Simulation summary

PtAgCu6 (P4/mmm) / r2SCAN+rVV10 / conventional cell volume: 100.3 Å³ / number of atoms in the cell: 8
tellurium disulfide (P-3m1) / rev-vdW-DF2 / volume of the conventional unit cell (3 atoms): 73.12 Å³
orthorhombic PtSi (Pnma) / DFT-r2SCAN / conventional cell volume (8 atoms): 120.6 Å³
intermetallic Ni<sub>4</sub>RhPd<sub>4</sub> (I4/mmm) / DFT-r2SCAN / cell volume V: 235.4 Å³ / number of formula units Z: 2 / volume per atom: 13.08 Å³
lanthanum gallium phosphide LaGa<sub>2</sub>P<sub>3</sub> (Amm2) / r2SCAN+rVV10 / unit-cell volume: 537.4 Å³ / number of atoms in the cell: 24
Ti3TlC (Pm-3m) / DFT-PBE / volume of the conventional unit cell: 77.11 Å³ / number of formula units Z: 1
dibismuth tetroxide (C2/c) / PET-OMat-S (machine-learned potential) / unit-cell volume (24 atoms): 357.5 Å³ / volume per atom: 14.90 Å³
copper vanadium selenide CuV<sub>3</sub>Se<sub>5</sub> (P1) / r2SCAN+rVV10 / conventional cell volume (Z = 1): 211.4 Å³
BaZnSb2O5 (P-1) / DFT-r2SCAN / unit cell volume (Z = 2): 319.7 Å³
K3P (P63/mmc) / DFT-PBEsol / cell volume V: 269.7 Å³ / number of atoms in the cell: 8
HfNb<sub>5</sub>C<sub>3</sub>Ge<sub>3</sub> (P3m1) / PET-OMat-S (machine-learned potential) / conventional cell volume (12 atoms): 211.1 Å³ / volume per atom: 17.59 Å³
intermetallic MoSn<sub>2</sub> (P6<sub>2</sub>22) / DFT-PBE / unit-cell volume (Z = 3): 179.0 Å³
scandium cadmium indium oxide ScCdInO<sub>4</sub> (R3m) / DFT-r2SCAN / unit-cell volume (hexagonal axes): 288.2 Å³ / number of formula units Z: 3
Ag<sub>3</sub>VS<sub>3</sub>Se (R3m) / rMS-RPBEl / unit cell volume (hexagonal axes, Z = 3): 665.1 Å³ / volume per atom: 27.71 Å³
intermetallic TiNiZn (P6<sub>3</sub>/mmc) / DFT-PBE / unit-cell volume (12 atoms): 162.7 Å³
magnesium hafnium nitride MgHf<sub>3</sub>N<sub>4</sub> (Pm-3m) / PET-OMAD-S (machine-learned potential) / unit cell volume: 88.92 Å³ / number of atoms in the cell: 8